Calculated properties

AgAuAl2 [Pm, monoclinic], 3:3 superlattice; r²SCAN; average nearest-neighbor distance around Au (CN = 6) 2.676 Å; average nearest-neighbor distance around Ag (CN = 6) 2.703 Å